Calculated properties

GW (G₀W₀@r2SCAN) gives Ge1 O8 Zr3 (I-42m, #121) a calculated energy gap of 6.15 eV.
LDA predicts that Li3 P1 Se4 (Pmn2₁, #31) has a calculated minimum direct band gap of 1.880 eV.
r2SCAN gives intermetallic Fe₃Ni (P4/mmm, #123) a bulk modulus B0 of 186 GPa.
r2SCAN gives δ-WN a mass density of 16.13 g/cm^3, a formation energy with respect to competing phases of 326 meV atom⁻¹, an energy of cohesion of 6.53 eV per atom and an electronic density of states at the Fermi level N(EF) of 0.49 per eV per atom. Experiment gives it a density of 15940 kg/m³ (hexagonal).
r2SCAN gives intermetallic Ca₃La₂Y₂ (Cmmm, #65) a magnetic polarization J of 0.011 T and a spin polarization at the Fermi level of -1 %.
r2SCAN predicts that Ti8CoAg3 (P4/mmm) (remark: metallic, and in good metals electrons carry most of the heat) has a ratio of bulk to shear moduli (K/G) of 2.15, a longitudinal wave speed cL of 5.61 km s⁻¹, a shear wave velocity of 3.01 km s⁻¹, an average sound velocity of 3.36 km s⁻¹, a Debye temperature θD of 393 K and a minimum lattice thermal conductivity of 1.0 W m-1 K-1.
r2SCAN+rVV10 gives thorium telluride (ThTe₃) (P2₁/m, #11) (at 300 K) a Λ_median of heat-carrying phonons of 29 nm, a median velocity of the phonons responsible for heat conduction of 1.3 km s⁻¹ and a median τ of heat-carrying phonons of 20 ps.
r2SCAN + SOC predicts that B3 K1 O9 Zn4 (P2/c, #13) has a valence-band spin splitting of 0.00 meV, a valence-band spin-splitting coefficient α of 0.00 eV Å, an energy separation of the spin-split conduction bands of 0.00 meV and a conduction band spin splitting parameter αc of 0.00 eV Å.
r2SCAN predicts that nickel rhodium arsenide (NiRhAs) (P4/nmm, #129) has an interband ε2 at 3 eV of 16 and an interband ε2 at 5 eV of 7.4.
r2SCAN predicts that potassium scandium zirconium oxide (KScZr₂O₆) (Imm2, #44) has a heat of formation of -3.39 eV per atom.
r2SCAN gives tantalum nickel arsenide (TaNiAs₂) (P-3m1, #164) a small-sphere absorption in water over the 400–700 nm range of 14 μm²/μm³ and a small-sphere absorption in water over the 700–1350 nm range of 5.1 μm²/μm³.
r2SCAN predicts that O6 Se1 Sr1 Zr1 (P312, #149) (on the lattice of SrZrTeO6) has a lowest zone-centre optic mode frequency (negative when imaginary) of 98.10 1/cm, an average high-frequency dielectric constant of 3.603, a static refractive index n(0) averaged over directions of 1.898 and an optical anisotropy Δn (ne − no) of -0.299.